Simulation summary

A Cl atom occupying an O lattice site (Cl_{O}) in strontium metagermanate (SrGeO3) (P-1) (2i position, fractional coordinates 0.42, 0.1, 0.84) was studied in HSE06, where its transition level ε(1-/1+) measured from the VBM equals 3.95 eV and its transition level ε(1-/1+) measured down from the CBM equals 1.30 eV.
YMg3Zn8 (P3m1) was studied in r2SCAN, where its nearest-neighbour Zn–Zn distance equals 2.55 angstrom, its minimum magnesium–zinc bond distance d_min equals 2.99 angstrom and its minimum yttrium–zinc bond distance d_min equals 3.05 angstrom.
Sc4MoAl3 (I4/mmm) was studied in PET-OMat-S (machine-learned potential), where its softest optical mode frequency at q = 0 (negative if unstable) equals 103.7 1/cm.
naphthalene (C10H8) (P21/c) was studied in r²SCAN+D3(BJ) (remark: doubtful), where its harmonic mean of the directional hole effective masses equals 2.554 m₀.